{"formula": "K4Cr2O7", "sg": "C2", "xc": "r²SCAN+U", "computed least direct gap [eV]": 0.67}
{"formula": "NdAl(BO3)2", "sg": "No. 148", "xc": "hybrid DFT (HSE06)", "remark": "4f levels left out", "computed least direct gap [eV]": 6.97}
{"formula": "wurtzite BeO", "sg": "P63mc", "case": "on the r2SCAN structure", "xc": "DD-r²SCANH", "computed least direct gap [eV]": 11.73, "experimental value": "band gap = 10.6 eV"}
{"formula": "NaBa2ReN4", "sg": "No. 11", "xc": "DFT (r2SCAN)", "computed least direct gap [eV]": 2.57, "computed band gap with spin-orbit coupling [eV]": 2.55}
{"formula": "La2ThS5", "sg": "No. 62", "xc": "hybrid DFT (HSE06)", "computed least direct gap [eV]": 2.26}
{"formula": "Li3SbS4", "sg": "No. 31", "xc": "DFT (r2SCAN)", "computed least direct gap [eV]": 2.68, "computed band gap with spin-orbit coupling [eV]": 2.64}
{"formula": "Rb2Pa(IO3)6", "sg": "R-3", "xc": "hybrid DFT (HSE06)", "computed least direct gap [eV]": 1.89}
{"formula": "CaFeZrNbO7", "sg": "No. 15", "xc": "r²SCAN+U", "computed least direct gap [eV]": 2.45}
{"formula": "Rb2ZnSeS", "sg": "No. 11", "xc": "hybrid DFT (HSE06)", "computed least direct gap [eV]": 2.25, "computed band gap with spin-orbit coupling [eV]": 2.25}
{"formula": "MgInAlO4", "sg": "P4122", "xc": "hybrid DFT (HSE06)", "computed least direct gap [eV]": 4.46, "computed band gap with spin-orbit coupling [eV]": 4.46}
{"formula": "SrLaYO4", "sg": "Pnma", "xc": "hybrid DFT (HSE06)", "computed least direct gap [eV]": 4.85, "computed band gap with spin-orbit coupling [eV]": 4.84}
{"formula": "Np3(SH)S5", "sg": "No. 36", "xc": "hybrid DFT (HSE06)", "computed least direct gap [eV]": 0.29}
{"formula": "WN2", "sg": "No. 194", "xc": "hybrid DFT (HSE06)", "computed least direct gap [eV]": 2.21, "computed band gap with spin-orbit coupling [eV]": 1.73, "density [g/cm³]": 12.51, "energy above competing phases [meV/atom]": 92, "experimental value": "WN2 (hexagonal): density = 7700 kg/m³"}
{"formula": "WMoTe2Se2", "sg": "P3m1", "xc": "hybrid DFT (HSE06)", "computed least direct gap [eV]": 0.63, "computed band gap with spin-orbit coupling [eV]": 0.33, "computed least direct gap with spin-orbit coupling [eV]": 0.33}
{"formula": "ordered GeBr1.5Cl0.5", "sg": "No. 12", "xc": "r²SCAN+rVV10", "computed least direct gap [eV]": 2.43}
{"formula": "CaSbAsO6", "sg": "P-31c", "xc": "DFT (r2SCAN)", "computed least direct gap [eV]": 4.06, "computed band gap with spin-orbit coupling [eV]": 3.93}
{"formula": "Mn2WO5", "sg": "C2/c", "xc": "hybrid DFT (HSE06)", "computed least direct gap [eV]": 2.58, "computed band gap with spin-orbit coupling [eV]": 2.51}
{"formula": "Na2Si2O5", "sg": "No. 37", "xc": "hybrid DFT (HSE06)", "computed least direct gap [eV]": 6.29, "density [g/cm³]": 2.43, "energy above competing phases [meV/atom]": 11, "experimental value": "Na2Si2O5 (amorphous): density = 2.486 g/cm³"}
{"formula": "RbNaO", "sg": "No. 129", "xc": "GW (G₀W₀@r²SCAN)", "computed least direct gap [eV]": 4.68, "quasiparticle weight at valence top": 0.74, "quasiparticle weight at conduction bottom": 0.84, "computed band gap with spin-orbit coupling [eV]": 4.55, "computed least direct gap with spin-orbit coupling [eV]": 4.67}
{"formula": "TiTeSe4", "sg": "C2/m", "xc": "r²SCAN+rVV10", "computed least direct gap [eV]": 0.19, "computed band gap with spin-orbit coupling [eV]": 0.00}
{"formula": "Be2As2O7", "sg": "No. 15", "xc": "DFT (r2SCAN)", "computed least direct gap [eV]": 4.61}
{"formula": "HgCl", "sg": "I4/mmm", "case": "on the r2SCAN+rVV10 structure", "xc": "G₀W₀@r²SCAN", "computed least direct gap [eV]": 4.53}
{"formula": "HgH2SeBr2", "sg": "No. 36", "xc": "hybrid DFT (HSE06)", "computed least direct gap [eV]": 3.10, "computed band gap with spin-orbit coupling [eV]": 2.85, "computed least direct gap with spin-orbit coupling [eV]": 2.98}
{"formula": "ordered Hg0.2Cd0.8Se", "sg": "No. 160", "xc": "HSE06+D3", "computed least direct gap [eV]": 1.02, "density [g/cm³]": 6.24, "energy above competing phases [meV/atom]": 1}
{"formula": "ScCm2TaO7", "sg": "No. 74", "xc": "hybrid DFT (HSE06)", "computed least direct gap [eV]": 4.45, "computed band gap with spin-orbit coupling [eV]": 3.96}
{"formula": "C4H4N8O2", "sg": "P21/c", "xc": "hybrid DFT (HSE06)", "computed least direct gap [eV]": 3.44, "computed band gap with spin-orbit coupling [eV]": 3.32}
{"formula": "CsAg3SeS", "sg": "P3m1", "xc": "hybrid DFT (HSE06)", "computed least direct gap [eV]": 3.15, "computed band gap with spin-orbit coupling [eV]": 2.68}
{"formula": "Hf3GeO8", "sg": "I-42m", "xc": "hybrid DFT (HSE06)", "computed least direct gap [eV]": 6.57, "computed band gap with spin-orbit coupling [eV]": 6.37}
{"formula": "Zn2SnSiAs4", "sg": "No. 82", "xc": "hybrid DFT (HSE06)", "computed least direct gap [eV]": 1.35, "density [g/cm³]": 5.09, "energy above competing phases [meV/atom]": 7}
{"formula": "ScIn(AsO4)2", "sg": "No. 119", "xc": "DFT (r2SCAN)", "computed least direct gap [eV]": 3.68}
{"formula": "tetragonal BaTiO3", "xc": "hybrid DFT (HSE06)", "computed least direct gap [eV]": 3.77, "experimental value": "smallest direct gap = 3.05 eV (tetragonal, single crystal, 298 K, from k^2 extrapolation, optical absorption edge)"}
{"formula": "Co2SiO4", "sg": "Pnma", "xc": "PBE+D3", "remark": "D3 may have made this false", "computed least direct gap [eV]": 0.19}